Simulation summary

Task: estimate the r²SCAN+rVV10 result for SnCs2As2 (Ibam).
Answer: calculated least direct gap slope with log volume -3.98 eV and hydrostatic bulk modulus 19.4 GPa

Task: estimate the DFT (r2SCAN) result for NiTi2Ge2 (P2_1/m) (remark: the magnetic order is undecided).
Answer: net moment 0.03 μB/atom

Q: What does DFT (r2SCAN) give for MgAg6Sn (P4/mmm)?
A: The calculated band gap is 0.00 eV.

Q: What does r²SCAN+rVV10 give for melt-quenched amorphous SiNH (atomic ratio Si:N:H = 30:30:40, ρ = 2.188 g/cm³) (remark: a learned potential made the glass; this method failed its lab check; its conductivities tend to be low)?
A: The Allen-Feldman thermal conductivity at 300 K is 0.733 W/(m K) and the thermal diffusivity at 300 K is 0.386 mm²/s.

Task: estimate the DFT (r2SCAN) result for AlGaAuSc (Pmmm).
Answer: electrons per atom (filled shells, Sc 3d) 2.1, band centre from the Fermi level (filled shells, Sc 3d) -2.10 eV, electrons per atom (filled shells, Au 5d) 9.5, band centre from the Fermi level (filled shells, Au 5d) -5.30 eV, electrons per atom (filled shells, Ga 4s) 1.2 and band centre from the Fermi level (filled shells, Ga 4s) -6.45 eV

Task: estimate the r²SCAN+U result for V5O12 (P1).
Answer: Curie temperature 9.2 K, mean field temperature 14 K, Curie Weiss temperature 14 K, magnon bandwidth 11 meV, spin wave stiffness 34 meV Å² and exchange stiffness 0.07 pJ/m

Q: What does evGW@r²SCAN give for Al3In3As4P2 (Cm) (1 GPa)?
A: The calculated band gap is 1.93 eV.

Q: What does DFT (r2SCAN) give for AlAsO4 (Cmmm) (temperature: 300)?
A: The lattice thermal conductivity in its best direction at 300 K by the Boltzmann equation in r2SCAN is 69.00 W/(m K), the mean lattice thermal conductivity with one isotope of each element at 300 K by the Boltzmann equation in r2SCAN is 49.04 W/(m K), the share of the heat-carrying phonons' scattering that is by four-phonon collisions at 300 K by the Boltzmann equation in r2SCAN is 3.4 %, the free path beyond which half of the heat is carried at 300 K by the Boltzmann equation in r2SCAN is 68.6 nm, the lattice thermal conductivity along a at 300 K by the Boltzmann equation in r2SCAN is 25.75 W/(m K) and the lattice thermal conductivity along b at 300 K by the Boltzmann equation in r2SCAN is 52.06 W/(m K).

Task: estimate the r²SCAN+rVV10 result for URbSeS (R3m).
Answer: states at Fermi level with spin-orbit coupling 0.13 per eV per atom

Q: What does DFT (LDA) give for the (11-20) Co2TiP2 surface (P-3m1) (7.2 Å thick film) (remark: doubtful: it includes the strain energy of another functional's geometry)?
A: The surface energy is 2.52 J/m2.

Q: What does r²SCAN+rVV10 give for Al substituting for Sb (site 2 of 2) in hexagonal GeSb4Te7 (P-3m1) (1 in 16)?
A: The lattice constant a is 4.253 Å, the lattice constant c is 24.10 Å, the mean distance from the doped site to its 6 nearest neighbours is 2.868 Å and the change in volume per atom is -0.814 %.

Q: What does mTASK give for GaNa3P2O8 (C2/m)?
A: The hole mass (harmonic mean over directions) is 1.867 m_e.